r2SCAN+D3 gives melt-quenched amorphous GeAsSbSe (atomic ratio Ge:As:Sb:Se = 12:6:13:69) (remark: a learned potential made the glass) a form. energy of -0.132 eV per atom.

r2SCAN gives melt-quenched amorphous Si–Sr–O–N (30.1 at.% Si, 7.5 at.% Sr, 51.8 at.% O and 10.6 at.% N) (remark: a learned potential made the glass) a form. energy of -2.645 eV per atom.